First-principles data

Ti<sub>2</sub>Si<sub>2</sub>O<sub>7</sub> (space group C2/m, no. 12) | harmonic phonons (r2SCAN, with PBEsol+U's Born charges) | first phonon band gap edge ratio from r2SCAN (upper/lower, 1 when there is no gap): 1.17 | zero-point energy (r2SCAN): 88.8 meV/atom | DFT (r2SCAN) vibrational entropy at T = 298 K: 162 J/(mol K) | harmonic heat capacity C<sub>V</sub> at 298 K (r2SCAN): 182 J/(mol K)
LuCu2Si2 (space group I4/mmm) | r2SCAN | energy above the convex hull: 0.0 meV/atom | cohesion energy: 4.86 eV per atom | total DOS at the Fermi energy: 0.19 per eV per atom | bare linear specific-heat coefficient γ<sub>b</sub>: 2.25 mJ/(mol K²) | ρ: 7.92 g cm⁻³ [experiment: Sommerfeld coefficient 2.3 mJ/(mol K²) (polycrystal, low-temperature specific heat)]
AlGaPtRu (space group Pmmm, no. 47) | r2SCAN | energy above the convex hull: 17 meV/atom | cohesion energy: 5.36 eV per atom | total DOS at the Fermi energy: 0.18 per eV per atom | bare linear specific-heat coefficient γ<sub>b</sub>: 1.68 mJ/(mol K²) | ρ: 11.83 g cm⁻³ | formation enthalpy with spin-orbit coupling: -0.746 eV per atom
W<sub>50</sub>B<sub>38</sub>Nb<sub>12</sub> metallic glass | r2SCAN (remark: a learned potential made the glass) | D(E<sub>F</sub>): 0.41 per eV per atom | Sommerfeld parameter γ without mass enhancement: 1.15 ×10⁻⁴ k_B/K per atom
Cu<sub>3</sub>KAs<sub>2</sub> (space group C2/m, no. 12) | r2SCAN+rVV10, harmonic, at constant volume | harmonic heat capacity C<sub>V</sub> at 298 K (r2SCAN): 143.4 J/(mol K)
LGS (La3Ga5SiO14) (space group P3, no. 143) | r2SCAN | entropy of lattice vibrations at 50 K: 41 J/(mol K) | entropy of lattice vibrations at 100 K: 136 J/(mol K) | entropy of lattice vibrations at 200 K: 324 J/(mol K) | entropy of lattice vibrations at 298 K: 481 J/(mol K) | entropy of lattice vibrations at 600 K: 821 J/(mol K) | entropy of lattice vibrations at 1000 K: 1099 J/(mol K)
Cu3Sn with In on 1 of 10 Sn sites | r2SCAN | (V<sub>compound</sub> − V<sub>elements</sub>)/V<sub>elements</sub>: -9.31 % | formation energy (E<sub>form</sub>): -0.00364 eV/atom | reaction energy for formation from competing phases: 0.023 eV/atom
copper(I) gallium oxide (CuGaO2) (space group R-3m, no. 166) | a learned potential, harmonic, on a structure that the potential relaxed and DFT didn't | first phononic band gap edge ratio from a machine-learned interatomic potential (upper/lower, 1 when there is no gap): 1.08 | ZPE (MLIP): 67.2 meV/atom | vibrational entropy at 298 K by a learned potential: 78.8 J/(mol K) [experiment: standard entropy 83.3 J/(mol K) (298 K)]